{"formula": "Al1 Co1 O3", "sg": "R-3", "xc": "HSE06+BSE", "energy of the lowest bright exciton [eV]": 3.986}
{"formula": "Al2 Se4 Te1", "sg": "I4/m", "case": "neutral Te antisite on the Se site (Te_Se), simulation box of 28 atoms", "xc": "DD-r2SCANH", "calculated widest gap near the Fermi level [eV]": 2.215, "calculated gap between filled and empty levels [eV]": 2.215}
{"formula": "NbVAl", "sg": "Imma", "xc": "r2SCAN", "elastic constant (C44) [GPa]": 132, "elastic constant (C55) [GPa]": 93.2, "elastic constant (C66) [GPa]": 99.2}
{"formula": "ScAl2F9", "sg": "P-3m1", "xc": "r2SCAN shifted to the HSE06 gap", "onset of direct absorption at 1 per μm [eV]": 9.37, "calculated onset above band gap [eV]": 0.05, "onset of direct absorption at 10 per μm [eV]": 9.49, "direct absorption at 589 nm [per μm]": 0.00, "efficiency of an ideal solar cell 0.5 μm thick by direct absorption [%]": 0.0}
{"formula": "Cu16 Mg6 Si7", "sg": "Fm-3m", "xc": "r2SCAN", "plasma frequency [eV]": 4.49, "rms Fermi velocity [×10⁵ m/s]": 7.41, "resistivity times mean free path [×10⁻¹⁶ Ω m²]": 19.5}
{"formula": "C16H14Ag2CuN6", "sg": "C2/c", "xc": "r2SCAN+rVV10", "formation energy [eV per atom]": 0.10}
{"formula": "Cs1 F6 Na1 Np1", "sg": "P-31c", "xc": "r2SCAN", "nearest neighbours (Np–F) [Å]": 2.17, "nearest neighbours (Na–F) [Å]": 2.31, "nearest neighbours (Cs–F) [Å]": 3.03}
{"formula": "SrHfO3/SrZrO3 heterojunction, (001) orientation, at the in-plane lattice constant of SrZrO3", "xc": "a dielectric-dependent hybrid + SOC", "hole barrier from the first layer into the second [eV]": 0.020, "calculated first layer's gap [eV]": 6.427, "calculated second layer's gap [eV]": 5.925}
{"formula": "As1 Au2 Ba1 Sb1", "sg": "P21/m", "xc": "r2SCAN+rVV10", "permittivity at 633 nm (ε1)": 3.9, "permittivity at 633 nm (ε2)": 11}
{"formula": "O3 Zn1 Zr1", "sg": "R3c", "case": "at the lattice parameters of ZnTiO3", "xc": "PET-OMat-S (machine-learned potential)", "bulk modulus [GPa]": 258}
{"formula": "Cr1 S4 Zn2", "sg": "Fmm2", "xc": "HSE06", "magnetic moment [μB per atom]": 0.29}
{"formula": "L12 Pt3Ga", "sg": "Pm-3m", "case": "(111) surface", "xc": "the study of adsorption in the RPA (on RPBE's orbitals and structures)", "energy of CO on one atom less that at its best other site, in the RPA [eV]": -0.04, "energy of H on one atom less that at its best other site, in the RPA [eV]": 0.21}
{"formula": "B4 O8 Pu1", "sg": "C2/c", "xc": "r2SCAN", "volume [Å³ per atom]": 8.5}
{"formula": "Mg2 S2 Se1 Zn1", "sg": "Cmc21", "xc": "r2SCAN", "remark": "signs depend on the cell's orientation", "electrons' part of the Pockels coefficient (r42) [pm/V]": 0.43, "electrons' part of the Pockels coefficient (r23) [pm/V]": 0.45, "electrons' part of the Pockels coefficient (r51) [pm/V]": 0.37, "electrons' part of the Pockels coefficient (r33) [pm/V]": -0.69, "electrons' part of the Pockels coefficient (r13) [pm/V]": 0.38}
{"formula": "Cu1 O3 Sr2", "sg": "Immm", "xc": "r2SCAN", "shear modulus [GPa]": 61, "Young's modulus [GPa]": 153}
{"formula": "Ag1 Ga1 Zr1", "sg": "C2/m", "xc": "PBEsol", "longitudinal speed of sound in a polycrystal [km/s]": 4.609, "transverse speed of sound in a polycrystal [km/s]": 2.176, "elastic Debye temperature [K]": 278.5}
{"formula": "BaMgTe2O7", "sg": "Ama2", "xc": "r2SCAN", "elastic constant (C44) [GPa]": 27.4, "elastic constant (C55) [GPa]": 57.6, "elastic constant (C66) [GPa]": 34.5}
{"formula": "C6H8N2O4", "sg": "P21/c", "xc": "HSE06", "calculated least direct gap [eV]": 2.88, "calculated band gap with spin-orbit coupling [eV]": 2.83}
{"formula": "K3 N11 P6", "sg": "P4132", "case": "Ag incorporated on the K sublattice (Ag_K), lattice site 4a (0.38 0.38 0.38), host decomposition products as atomic reservoirs", "xc": "r2SCAN with HSE06 band edges", "formation energy with Fermi level at valence band top (charge +1) [eV]": 2.03, "formation energy with Fermi level at valence band top (charge 0) [eV]": 2.53, "formation energy with Fermi level at valence band top (charge -1) [eV]": 6.24, "formation energy with Fermi level at valence band top (charge -2) [eV]": 10.81}
{"formula": "InAlMoO6", "sg": "P42nm", "xc": "r2SCAN", "rms displacement at 298 K (O, c) [Å]": 0.069, "rms displacement at 298 K (O, perpendicular to c) [Å]": 0.074}
{"formula": "La1 Np3 O12 Tl4", "sg": "Im-3m", "xc": "r2SCAN", "electron effective mass [electron masses]": 3.20}
{"formula": "Nb2 O11 Te3", "sg": "P21212", "xc": "r2SCAN", "powder d [pm/V]": 0.46, "largest d with pump and harmonic polarised alike [pm/V]": 0.63, "Miller ratio [pm/V]": 0.011}
{"formula": "GeIrTe", "sg": "P21", "xc": "r2SCAN", "nearest neighbours (Ge–Ir) [Å]": 2.44, "nearest neighbours (Ir–Te) [Å]": 2.60}
{"formula": "(NH4)4P2O7", "sg": "C2/c", "xc": "r2SCAN+rVV10", "elastic constant (C11) [GPa]": 45.9, "elastic constant (C12) [GPa]": 40.4, "elastic constant (C13) [GPa]": 32.8, "elastic constant (C22) [GPa]": 67.2, "elastic constant (C23) [GPa]": 31.2, "elastic constant (C33) [GPa]": 64.2}